Formula, Symmetry, System, Method, Formation energy with Fermi level at valence band top (charge +2) [eV], Formation energy with Fermi level at valence band top (charge +1) [eV], Formation energy with Fermi level at valence band top (charge 0) [eV], Formation energy with Fermi level at valence band top (charge -1) [eV], Formation energy with Fermi level at valence band top (charge -2) [eV]
AgZn₂InTe₄, No. 121, "V_Zn center, growth conditions giving the lowest defect formation energy", r²SCAN+rVV10 with HSE06 band edges, 2.38, 2.15, 1.61, 1.73, 2.01